Calculated properties

At the PET-MAD-S 1.6 (machine-learned potential) level, the titanium palladium silicide Ti$_3$PdSi$_4$ in Pm shows a conventional cell volume of 118.9 Å³ and a number of atoms in the cell of 8.

At the r²SCAN+rVV10 level, the cesium tantalum nitride CsTaN$_2$ in I-42d shows a cell volume V of 334.7 Å³ and a number of formula units Z of 4.

According to DFT (r2SCAN), D022 Al$_3$Nb has a volume of the unit cell of 126.1 Å³ and a number of formula units Z of 2.

At the MACE-MPA-0 (machine-learned potential) level, the potassium rhenium sulfide KRe$_2$S$_6$ in Fd-3m shows a cell volume of 1756 Å³ and a number of formula units Z of 8.